Simulation summary

Task: estimate the DFT-r2SCAN result for reidite (ZrSiO4) (I41/a).
Answer: Fröhlich coupling α of the holes 3.64, binding of the holes' large polaron 319.8 meV, electronic permittivity behind the polarons 4.23, static permittivity behind the polarons 14.9 and mean energy of the longitudinal polar phonons 84 meV